Calculated properties

With DFT-r2SCAN, we obtain for Y2AgTl (Fm-3m) a compression modulus of 69 GPa.
With DFT-r2SCAN, we obtain for Sc6CN2 (C2/m) a compression modulus of 101 GPa.